1. NbN [P-62m]: a learned potential, on slabs that it relaxed and DFT didn't weighted surface energy ⟨γ⟩ from the Wulff construction (slabs optimised with an ML potential, not with DFT) 3.07 J/m², percentage area of the dominant form in the equilibrium habit, from slabs optimised with a machine-learned interatomic potential and not DFT 45 %, flatness of the equilibrium crystal shape from slabs relaxed with a machine-learning potential rather than DFT 1.2, equilibrium crystal shape (ECS) elongation from MLFF-relaxed slabs without DFT relaxation 1, ECS sphericity from MLFF-relaxed slabs without DFT relaxation 0.96
2. ZnAu2SnTe4 [I-42m, #121], face: (0 0 1): a learned potential, on slabs that it relaxed and DFT didn't weighted surface energy ⟨γ⟩ from the Wulff construction (slabs optimised with an ML potential, not with DFT) 0.31 J/m², percentage area of the dominant form in the equilibrium habit, from slabs optimised with a machine-learned interatomic potential and not DFT 41 %, flatness of the equilibrium crystal shape from slabs relaxed with a machine-learning potential rather than DFT 1.7, equilibrium crystal shape (ECS) elongation from MLFF-relaxed slabs without DFT relaxation 1, ECS sphericity from MLFF-relaxed slabs without DFT relaxation 0.89, {001} contribution to the surface area of the equilibrium crystal shape (ECS), from slabs optimized with an ML potential rather than DFT 41 %
3. BiInO4 [Cmmm, #65]: a learned potential, on slabs that it relaxed and DFT didn't weighted surface energy ⟨γ⟩ from the Wulff construction (slabs optimised with an ML potential, not with DFT) 1.11 J/m², percentage area of the dominant form in the equilibrium habit, from slabs optimised with a machine-learned interatomic potential and not DFT 38 %, flatness of the equilibrium crystal shape from slabs relaxed with a machine-learning potential rather than DFT 1.42, equilibrium crystal shape (ECS) elongation from MLFF-relaxed slabs without DFT relaxation 1.29, ECS sphericity from MLFF-relaxed slabs without DFT relaxation 0.88
4. Dy5Ga3O12 [Ia-3d, #230]: a learned potential, on slabs that it relaxed and DFT didn't weighted surface energy ⟨γ⟩ from the Wulff construction (slabs optimised with an ML potential, not with DFT) 1.52 J/m², percentage area of the dominant form in the equilibrium habit, from slabs optimised with a machine-learned interatomic potential and not DFT 85 %, flatness of the equilibrium crystal shape from slabs relaxed with a machine-learning potential rather than DFT 1, equilibrium crystal shape (ECS) elongation from MLFF-relaxed slabs without DFT relaxation 1, ECS sphericity from MLFF-relaxed slabs without DFT relaxation 0.96